compound; symmetry; method; remark; result
CaScAl3O7; P-1, #2; HSE06; -; total magnetic moment 0.00 μB/formula unit
FeWS2Se2; C2/m, #12; HLE17; another spin order may be lower; net magnetic moment 3.04 μB per formula unit
antiperovskite Co3SnC; -; WC; -; magnetic moment per formula unit 1.53 μB
NaSr2OsO6; P21/c, #14; r²SCAN; -; magnetic moment per formula unit 1.0 μB